Ta₇Ni intermetallic [I4/mmm], at 3 GPa | r2SCAN | volume change -1.411 %
ZnAl2 [P-3m1] | r2SCAN | imaginary part of the dielectric constant due to interband transitions at 0.5 eV 72 | imaginary part of the dielectric constant due to interband transitions at 0.75 eV 60 | imaginary part of the dielectric constant due to interband transitions at 1 eV 46 | imaginary part of the dielectric constant due to interband transitions at 1.25 eV 37 | imaginary part of the dielectric constant due to interband transitions at 1.5 eV 33 | imaginary part of the dielectric constant due to interband transitions at 2 eV 25
AlGePo [R3̄m] | r2SCAN+rVV10 shifted to the HSE06 gap | RI (long-wavelength limit) 3.26 | ε_inf 10.6 | real part of the complex refractive index at 589 nm 3.64 | double refraction at long wavelengths 0.228 | optical anisotropy Δn (589 nm) 0.141 | photon energy at which the direct absorption coefficient reaches 1 μm⁻¹ 1.31 eV
CoNi₃Si₈ (cobalt nickel silicide) [Pm3̄m], dilute B at the Si position (BSi) | r2SCAN | enthalpy of solution at saturation 1.33 eV | relaxation volume ΔV_rel -6.9 Å³ per solute atom
Ca₂Ni₃IrSi₄ (calcium nickel iridium silicide) [P4̄m2] | r2SCAN | unscreened Drude plasma energy 4.35 eV | smallest principal Drude plasma energy ħω_p 2.48 eV | energy of the lowest plasmon mode 17.45 eV | plasmonic figure of merit −ε′/ε″ at 633 nm 0.34 | αs (opaque sample) 39 % | visible light transmittance of a 10 nm film 31 %
Ce2Ru2Sn [Cmmm] | r2SCAN | plasma frequency ωp 2.83 eV | root-mean-square Fermi velocity 3.13 ×10⁵ m/s | λ × ρ0 21.1 ×10⁻¹⁶ Ω m² | ħω_p,min 1.98 eV | maximum plasma frequency 3.25 eV | ρ × λ (best axis) 16.8 ×10⁻¹⁶ Ω m²
orthorhombic SiP | r2SCAN+rVV10 | average QTAIM atomic volume of Si 11.4 Å³ | average QTAIM atomic volume of P 30.2 Å³
TmMnO₃ (thulium manganese oxide) [Pnma] | HSE06 | ε_inf 4.89 | refr. index 2.21 | linear birefringence 0.085 | reflectivity below the band gap 0.142 | electronic dipole polarizability 7.42 Å³ per formula unit
Rb4K8SbAsBi2 [Imm2], at 1 GPa | PBEsol | cell length a 6.056 Å | unit-cell parameter b 20.64 Å | c lattice constant 10.48 Å | density 3.218 g/cm3 | avg. NN distance rNN 3.405 Å | min. As–1NN distance 3.281 Å
Al₂RhBr₈ (aluminum rhodium bromide) [C2/m] | r2SCAN+rVV10 | volume per atom 29.9 Å³/atom
AgYSSe [R3m] | TPSS | effective mass of electrons 1.03 mₑ
Lu₄CuIn₃ intermetallic [P4/mmm], +0.8% biaxial strain in the (001) plane | PET-MAD-S 1.6 (machine-learned potential) | volume per atom 23.2 Å³/atom
Ag4AuF5 [Immm] | r2SCAN | Ag 4d electron count per atom (filled states) 9.7 | occupied Ag 4d band centre relative to EF -2.40 eV | Au 5d electron count per atom (filled states) 9.8 | occupied Au 5d band centre relative to EF -3.04 eV | F 2p electron count per atom (filled states) 5.7 | occupied F 2p band centre relative to EF -3.85 eV
KGdBeSe₃ (potassium gadolinium beryllium selenide) [Cmcm] | r2SCAN+rVV10 | Se 4p-band center vs. VBM (occupied states) -1.81 eV
V₂WRu₉ intermetallic [R3m] | r2SCAN | rigidity modulus 139 GPa | elastic modulus 361 GPa | Poisson ratio (ν) 0.30 | density 12.1 g/cm3 | bulk modulus 302 GPa | elastic anisotropy index Aᵁ 0.13
(11̄0)-oriented C₁₂H₂₄Br₂FeN₂₄O₆ surface [P1̄], H (out of 3 H) termination above BrO, 2 H (out of 3 H) and H, from the bulk band edges | r2SCAN+rVV10 | surface ionisation energy 4.98 eV